Computed values

GaInCu₂Se₄ (I-4, no. 82) by r2SCAN => cell volume 369.8 Å³, number of formula units Z 2
Ti4C2SbAs (P-6m2) by r2SCAN => cell volume (Z = 1) 112.6 Å³
Al₉Sc₂Y (Cmmm, no. 65) by r2SCAN => cell volume (24 atoms) 425.0 Å³, volume per atom 17.71 Å³
LaNa₂CsI₆ (R3, no. 146) by WC => cell volume (hexagonal axes) 1325 Å³, number of formula units Z 3
TaSn (F-43m) by HSE06 => cell volume 247.4 Å³, number of atoms in the cell 8
CoZr₄Si₄ (C2/m, no. 12) by PBEsol => cell volume 293.0 Å³, number of formula units Z 2
W₇BaO₉ (P4/mmm, no. 123) by r2SCAN => cell volume 204.8 Å³, number of formula units Z 1, volume per atom 12.05 Å³
ZnAu (P6₃/mmc, no. 194) by PBEsol => cell volume (Z = 2) 72.26 Å³, volume per atom 18.06 Å³
YAsTe (Pnma) by r2SCANh => cell volume (12 atoms) 304.4 Å³
GaAl4As5 (Cm) by GFN1-xTB (tight binding) => cell volume 442.8 Å³, number of formula units Z 2
Zr₂CO (R-3m, no. 166) by SevenNet-0 (machine-learned potential) => cell volume (hexagonal axes, Z = 3) 153.0 Å³
Ruddlesden-Popper Mo₂Sr₃O₇ by r2SCAN => cell volume (Z = 2) 325.4 Å³
RaGeO₃ (R-3m, no. 166) by r2SCAN => cell volume (hexagonal axes, 45 atoms) 618.3 Å³
Th3PN6 (Cmc21) by r2SCAN => cell volume 605.6 Å³, number of formula units Z 4
CoReB (Pnma, no. 62) by r2SCAN => cell volume (12 atoms) 117.4 Å³, volume per atom 9.780 Å³
Ga₂Cu₂SrBa (P-3m1, no. 164) by HSE06 => cell volume 156.7 Å³, number of formula units Z 1, volume per atom 26.11 Å³
ZrMoN (P4/nmm) by SCAN => cell volume (Z = 2) 80.43 Å³
CuBiO₂ (P2₁/m, no. 11) by r2SCAN+rVV10 => cell volume 126.0 Å³, number of atoms in the cell 8
NiPt₂W (I-4m2, no. 119) by PET-OMat-S (machine-learned potential) => cell volume (Z = 2) 115.4 Å³, volume per atom 14.42 Å³
ordered Ge₀.₅Si₀.₅O₂ (I4₁md, no. 109) by PBEsol => cell volume 212.3 Å³, number of atoms in the cell 24
MgTl₂F₄ (I4/mmm, no. 139) by r2SCAN => cell volume 228.5 Å³, number of formula units Z 2
AlGaInP₃ (Cm, no. 8) by PET-OMat-S (machine-learned potential) => cell volume (Z = 2) 270.6 Å³
MnF4 (I41/a) by r2SCAN+U => cell volume (80 atoms) 964.0 Å³
C₁₂H₁₀Na₂O₆P₂ (C2/c, no. 15) by r2SCAN+rVV10 => cell volume 1283 Å³, number of formula units Z 4